DFT results

Compound; Method; Remark; Result
Cmcm BaCu4S3(010) on P4/nmm LaOCl(001); r2SCAN+rVV10; -; "separation work 0.328 J/m^2; closest atomic contact across the interface 3.03 Å; interface dipole barrier -0.222 eV"
tetragonal V8N(100)/W(100) (Im-3m); r2SCAN+rVV10; -; "separation work 6.30 J/m^2; closest atomic contact across the interface 2.49 Å"
P41212 Ti5Si4(101) on I4/mmm Ba2HfS4(001), fit 2; r2SCAN+rVV10; this method failed a lab check: work of separation; separation work 1.14 J/m^2
cubic V3Ge(110)/cubic BaO(100); r2SCAN+rVV10; this method failed a lab check: work of separation; separation work 2.01 J/m^2